Calculated properties

[evGW0 from r2SCAN] ordered CdSn₀.₅Si₀.₅P₂ in I4̄: least direct gap by evGW0 = 2.04 eV
[evGW0 from r2SCAN] Mg₆SiO₈ in Fm3̄m: least direct gap by evGW0 = 8.77 eV